Calculated properties

crystal & space group & system & theory & remark & result \\
\hline
Y2MgSe4 & Fd-3m & holes & r2SCAN+SOC & - & Seebeck coefficient S at T = 300 K and doping concentration 1e+18 cm⁻³ 534 μV K⁻¹; Seebeck coefficient S at T = 300 K and doping concentration 1e+19 cm⁻³ 337 μV K⁻¹; Seebeck coefficient S at T = 300 K and doping concentration 1e+20 cm⁻³ 155 μV K⁻¹; Seebeck coefficient S at T = 300 K and doping concentration 1e+21 cm⁻³ 45 μV K⁻¹ \\
ordered Cd₀.₅Zn₀.₅SiP₂ & I-4, no. 82 & p-type conduction & r2SCAN+SOC & - & Seebeck coefficient S at T = 300 K and doping concentration 1e+18 cm⁻³ 532 μV K⁻¹; Seebeck coefficient S at T = 300 K and doping concentration 1e+19 cm⁻³ 342 μV K⁻¹; Seebeck coefficient S at T = 300 K and doping concentration 1e+20 cm⁻³ 183 μV K⁻¹; Seebeck coefficient S at T = 300 K and doping concentration 1e+21 cm⁻³ 73 μV K⁻¹ \\
GaCoFeTi & F-43m, no. 216 & electron carriers & HSE06+SOC & - & Seebeck coefficient S at T = 300 K and doping concentration 1e+18 cm⁻³ -698 μV K⁻¹; Seebeck coefficient S at T = 300 K and doping concentration 1e+19 cm⁻³ -500 μV K⁻¹; Seebeck coefficient S at T = 300 K and doping concentration 1e+20 cm⁻³ -304 μV K⁻¹; Seebeck coefficient S at T = 300 K and doping concentration 1e+21 cm⁻³ -127 μV K⁻¹ \\
PdLaSb & P6₃/mmc, no. 194 & p-type conduction & r2SCAN+SOC & The undoped crystal's own electrons and holes change the coefficient by 10 μV/K or more up to 10²⁰ per cm³ at 300 K, up to 10²⁰ at 600 K and up to 10²⁰ at 900 K, and the second set's often at heavier doping and lower temperature too. Those values, of which some even have their sign reversed, hang on the overlap, and on giving electrons and holes the same relaxation time & Seebeck coefficient S at T = 300 K and doping concentration 1e+18 cm⁻³ -16 μV K⁻¹; Seebeck coefficient S at T = 300 K and doping concentration 1e+19 cm⁻³ -14 μV K⁻¹ \\